With r2SCAN, we obtain for Sc7Si2Te2 (space group Imm2, orthorhombic) an electric field gradient Vzz at Si of -2.88 ×10²¹ V/m² and an asymmetry parameter η of the Si EFG tensor of 0.32.

With r2SCAN, we obtain for intermetallic LaPtIn3 (space group I4mm, tetragonal) an electric field gradient Vzz at La of 10.3 ×10²¹ V/m², an asymmetry parameter η of the La EFG tensor of 0.00, a size of the La NMR quadrupolar coupling CQ of 51.1 MHz and a frequency of the uppermost La NQR line of 10.9 MHz.

With r2SCAN, we obtain for CrPd4Cu (space group P4/mmm) an electric field gradient Vzz at Cr of 1.16 ×10²¹ V/m², an asymmetry parameter η of the Cr EFG tensor of 0.00, a size of the Cr NMR quadrupolar coupling CQ of 4.20 MHz, a frequency of the uppermost Cr NQR line of 2.10 MHz, an electric field gradient Vzz at Cu of -0.92 ×10²¹ V/m² and an asymmetry parameter η of the Cu EFG tensor of 0.00.

Calculations on C12H34Cl2N4O2P2Pt (space group P-1, triclinic) with r2SCAN+rVV10 yield an electric field gradient Vzz at Cl of -3.43 ×10²¹ V/m², an asymmetry parameter η of the Cl EFG tensor of 0.64, a size of the Cl NMR quadrupolar coupling CQ of 6.78 MHz and a frequency of the uppermost Cl NQR line of 3.61 MHz.

Calculations on TlPbI3 (space group Cmcm) with r2SCAN+rVV10 yield an electric field gradient Vzz at Tl of 5.06 ×10²¹ V/m², an asymmetry parameter η of the Tl EFG tensor of 0.55, an electric field gradient Vzz at Pb of 2.12 ×10²¹ V/m² and an asymmetry parameter η of the Pb EFG tensor of 0.02.

With r2SCAN+rVV10, we obtain for SnGeSb2 (space group R-3m) an electric field gradient Vzz at Sb of 0.47 ×10²¹ V/m², an asymmetry parameter η of the Sb EFG tensor of 0.00, a size of the Sb NMR quadrupolar coupling CQ of 6.15 MHz and a frequency of the uppermost Sb NQR line of 1.85 MHz.

With r2SCAN, we obtain for ThCaSi2O7 (space group C2, monoclinic) an electric field gradient Vzz at Ca of 2.93 ×10²¹ V/m², an asymmetry parameter η of the Ca EFG tensor of 0.51, a size of the Ca NMR quadrupolar coupling CQ of 2.89 MHz, a frequency of the uppermost Ca NQR line of 0.602 MHz, an electric field gradient Vzz at Th of 49.7 ×10²¹ V/m² and an asymmetry parameter η of the Th EFG tensor of 0.63.

Calculations on CaMnNiGe2 (space group I-4m2) with r2SCAN yield an electric field gradient Vzz at Ge of -8.69 ×10²¹ V/m², an asymmetry parameter η of the Ge EFG tensor of 0.58, a size of the Ge NMR quadrupolar coupling CQ of 41.2 MHz and a frequency of the uppermost Ge NQR line of 6.67 MHz.

Calculations on IrCl6F2 (space group P21/c, monoclinic) with r2SCAN+rVV10 yield an electric field gradient Vzz at F of 17.3 ×10²¹ V/m² and an asymmetry parameter η of the F EFG tensor of 0.58.

Calculations on intermetallic SrCaMg2 (space group P4/mmm, tetragonal) with r2SCAN yield an electric field gradient Vzz at Sr of -1.18 ×10²¹ V/m², an asymmetry parameter η of the Sr EFG tensor of 0.03, a size of the Sr NMR quadrupolar coupling CQ of 8.73 MHz, a frequency of the uppermost Sr NQR line of 1.46 MHz, an electric field gradient Vzz at Ca of 0.57 ×10²¹ V/m² and an asymmetry parameter η of the Ca EFG tensor of 0.01.

With r2SCAN+rVV10, we obtain for barium yttrium nickel telluride (BaYNiTe3) (space group C2/m, monoclinic) an electric field gradient Vzz at Ba of 2.77 ×10²¹ V/m², an asymmetry parameter η of the Ba EFG tensor of 0.76, a size of the Ba NMR quadrupolar coupling CQ of 15.8 MHz, a frequency of the uppermost Ba NQR line of 8.63 MHz, an electric field gradient Vzz at Ni of 12.0 ×10²¹ V/m² and an asymmetry parameter η of the Ni EFG tensor of 0.13.

With r2SCAN, we obtain for intermetallic YPd6Au5 (space group Cmmm, orthorhombic) an electric field gradient Vzz at Y of 2.20 ×10²¹ V/m² and an asymmetry parameter η of the Y EFG tensor of 0.92.